Computed values

We ran PBEsol+DMFT on a (110) slab of tetragonal Ru₂CoNi₂Al₅ (P4/mmm) (4.2 Å thin film) and found that its γ is 30.15 mJ/(mol K²).
When tetragonal RuSi₂ (P4/mmm) is calculated with PBEsol+DMFT, the γ is 1.926 mJ/(mol K²).
We ran PBEsol+DMFT on Pd4Se (P-421c) (-3% biaxial strain in the (001) plane) and found that its γ is 5.725 mJ/(mol K²).
When tetragonal MoFeRhNi (I4̄m2) is calculated with PBEsol+DMFT, the γ is 57.24 mJ/(mol K²).
We ran PBEsol+DMFT on ZrRuNiAl (F-43m) and found that its γ is 8.132 mJ/(mol K²).
We ran PBEsol+DMFT on hexagonal MoCo₂ (P6₃/mmc) and found that its γ is 11.361 mJ/(mol K²).
We ran PBEsol+DMFT on rhombohedral Fe₃Sn₂ (R3̄m) and found that its γ is 120.45 mJ/(mol K²).
We ran PBEsol+DMFT on Y3Ni2Zn3 (P-62m) and found that its γ is 12.152 mJ/(mol K²).